Calculated properties

CoGe (cobalt monogermanide) (P6_3/mmc, hexagonal) / r2SCAN / Co-site Vzz: -3.77 ×10²¹ V/m² / Co quadrupolar asymmetry parameter ηQ: 0.00 / size of the Co NMR quadrupolar coupling CQ: 38.3 MHz / highest Co NQR frequency: 8.21 MHz / Ge-site Vzz: 3.66 ×10²¹ V/m² / Ge quadrupolar asymmetry parameter ηQ: 0.00